1. TiBrCl2 in P1: r2SCAN+D3(BJ) ΔHf -1.8 eV per atom